First-principles data

Ba$_2$LaWO$_6$ (C2/m) / r2SCAN+U / volume of the conventional unit cell (20 atoms) 321.0 Å³
CrTaSe$_4$ (P2/m) / r2SCAN+rVV10 / volume of the conventional unit cell (Z = 1) 135.8 Å³
MnSe$_2$ (Pa-3) / PBEsol / volume of the conventional unit cell 195.0 Å³ / number of atoms in the cell 12
TiPd$_{15}$Sn$_4$ (P4/mmm) / r2SCAN / volume of the conventional unit cell 315.2 Å³ / number of atoms in the cell 20
Ti2SiPTe2 (P-4m2) / rVV10 / volume of the conventional unit cell (6 atoms) 125.6 Å³
RuPt (Pmmn) / SOGGA / volume of the conventional unit cell (Z = 2) 55.98 Å³
SrNi$_2$Ga$_2$ (P4/nmm) / HSE06 / volume of the conventional unit cell (Z = 2) 177.9 Å³
HfZn$_3$ (P4/mmm) / PBEsol / volume of the conventional unit cell (Z = 1) 62.10 Å³
TaNbAs$_2$ (Pmm2) / r2SCAN / volume of the conventional unit cell 140.0 Å³ / number of formula units Z 2 / volume per atom 17.50 Å³
YGe$_2$ (P6/mmm) / LDA / volume of the conventional unit cell 60.94 Å³ / number of atoms in the cell 3
lithium niobate-type MgTiO$_3$ / r2SCAN+D3(BJ) / volume of the conventional unit cell (hexagonal axes) 302.3 Å³ / number of formula units Z 6
Ag2InAlS2Se2 (P1) / MACE-MPA-0 (machine-learned potential) / volume of the conventional unit cell 202.7 Å³ / number of formula units Z 1
LaNbO$_4$ (Cmc2$_1$) / MACE-MPA-0 (machine-learned potential) / volume of the conventional unit cell (Z = 4) 340.9 Å³
orthorhombic Bi2Se3 (Pnma) / r2SCAN+D4 / volume of the conventional unit cell (20 atoms) 575.2 Å³ / volume per atom 28.76 Å³
BaAuSn3 (I4mm) / r2SCAN / volume of the conventional unit cell 286.0 Å³ / number of formula units Z 2
B2 TiCu (Pm-3m) / r2SCAN+rVV10 / volume of the conventional unit cell 28.58 Å³ / number of atoms in the cell 2
BeInAlSe$_4$ (I-4) / MACE-MPA-0 (machine-learned potential) / volume of the conventional unit cell (14 atoms) 350.0 Å³
Fe$_3$Pt$_2$Ni$_2$ (P-1) / EAM (force field) / volume of the conventional unit cell (Z = 1) 82.49 Å³
Ta$_3$W$_5$ (Pmm2) / PBEsol / volume of the conventional unit cell (Z = 1) 132.9 Å³
Rb$_2$CsNbO$_4$ (I-42m) / HSE06 / volume of the conventional unit cell (16 atoms) 404.8 Å³
Tl$_6$Si$_2$O$_7$ (P-3) / r2SCAN / volume of the conventional unit cell (30 atoms) 651.3 Å³
CdHg$_4$SeTe$_4$ (Imm2) / r2SCAN / volume of the conventional unit cell 686.3 Å³ / number of atoms in the cell 20
ZrCuInBi (P4/nmm) / PBE / volume of the conventional unit cell 171.6 Å³ / number of formula units Z 2
YNi2Zn4 (I4/mmm) / PBEsol / volume of the conventional unit cell (14 atoms) 199.0 Å³